BiAl2Se4 (P4/nnc) by r2SCAN+rVV10 → vibrational entropy S<sub>vib</sub> at T = 50 K 37.8 J/(mol K), vibrational entropy S<sub>vib</sub> at T = 100 K 96.6 J/(mol K), vibrational entropy S<sub>vib</sub> at T = 200 K 185.5 J/(mol K), vibrational entropy S<sub>vib</sub> at T = 298 K 247.1 J/(mol K), vibrational entropy S<sub>vib</sub> at T = 600 K 364.0 J/(mol K), vibrational entropy S<sub>vib</sub> at T = 1000 K 452.2 J/(mol K)
ordered CdSiAs<sub>0.5</sub>P<sub>1.5</sub> (C2, monoclinic) by r²SCAN → incompressibility at 0 K 78 GPa, incompressibility at 300 K 77 GPa, isobaric heat capacity at 300 K 86.8 J/(mol K), mass-specific heat capacity at 300 K 0.387 kJ/(kg K)
PtGaSi (F-43m, cubic) by r²SCAN → formation energy relative to the convex hull 26 meV per atom, atomization energy per atom 4.94 eV atom⁻¹, total DOS at the Fermi energy 0.34 per eV per atom, bare Sommerfeld coefficient 2.37 mJ/(mol K²), mass density 9.74 g/cm3, E<sub>form</sub> (SOC) -0.542 eV atom⁻¹
V<sub>3</sub>W<sub>5</sub> (Im-3m, cubic) by PBEsol+DMFT → γ 11.352 mJ/(mol K²)
ZrNbIr<sub>10</sub> (C2/m, monoclinic) by PBEsol+DMFT → γ 19.82 mJ/(mol K²)
KCr<sub>2</sub>F<sub>12</sub> (P-1, triclinic) by r2SCAN+U+rVV10 → formation energy relative to the convex hull 12 meV per atom, total DOS at the Fermi energy 0.49 per eV per atom, bare Sommerfeld coefficient 17.4 mJ/(mol K²), mass density 3.25 g/cm3
ThTi<sub>2</sub>O<sub>6</sub> (C2/m, monoclinic) by r²SCAN → constant-volume heat capacity (Cv, 50 K) 26.1 J/(mol K), constant-volume heat capacity (Cv, 100 K) 67.5 J/(mol K), constant-volume heat capacity (Cv, 200 K) 135.0 J/(mol K), constant-volume heat capacity (Cv, 298 K) 171.0 J/(mol K), constant-volume heat capacity (Cv, 600 K) 207.9 J/(mol K), constant-volume heat capacity (Cv, 1000 K) 217.8 J/(mol K)
SrLaAgSe3 (Pnma) by r2SCAN+rVV10 → constant-volume heat capacity (Cv, 50 K) 69.6 J/(mol K), constant-volume heat capacity (Cv, 100 K) 118.2 J/(mol K), constant-volume heat capacity (Cv, 200 K) 140.4 J/(mol K), constant-volume heat capacity (Cv, 298 K) 145.2 J/(mol K), constant-volume heat capacity (Cv, 600 K) 148.8 J/(mol K), constant-volume heat capacity (Cv, 1000 K) 149.4 J/(mol K)
Mg<sub>2</sub>InSn<sub>3</sub> (Cmmm, orthorhombic) by r²SCAN → formation energy relative to the convex hull 129 meV per atom, atomization energy per atom 2.60 eV atom⁻¹, total DOS at the Fermi energy 0.42 per eV per atom, bare Sommerfeld coefficient 5.88 mJ/(mol K²), mass density 5.84 g/cm3, E<sub>form</sub> (SOC) 0.000 eV atom⁻¹
In<sub>2</sub>SnTe (I-42d, tetragonal) by PET-OMAD-S (machine-learned potential) → lowest q = 0 optical phonon frequency ν<sub>opt</sub> (minus sign if imaginary) 33.22 cm⁻¹, direction-averaged CLTE at 300 K 5.812 ×10⁻⁶ K⁻¹, Grüneisen parameter at 300 K 0.535, heat capacity C<sub>p</sub> at 300 K 97.44 J/(mol K), standard entropy at 298.15 K 190.56 J/(mol K)
ordered Sr<sub>0.5</sub>Ca<sub>0.5</sub>RhSi (P4mm, tetragonal) by r²SCAN → formation energy relative to the convex hull 19 meV per atom, atomization energy per atom 4.87 eV atom⁻¹, total DOS at the Fermi energy 0.45 per eV per atom, bare Sommerfeld coefficient 3.18 mJ/(mol K²), mass density 4.84 g/cm3
Co3Ir (P-6m2) by PBEsol+DMFT → γ 60.76 mJ/(mol K²)